According to GGA-PBEsol, TiAg2Al in P4/mmm has an energy of formation of -0.1 eV per atom.
At the r²SCAN level, AmSF in No. 129 shows an energy of formation of -2.9 eV per atom.
According to LDA, LuAlBr4Cl2 in No. 5 (remark: doubtful: it includes the strain energy of another functional's geometry) has an energy of formation of -1.9 eV per atom.
According to rVV10, a 2D sheet of CaFAt in No. 129 (1-layer slab) has an energy of formation of -2.8 eV per atom.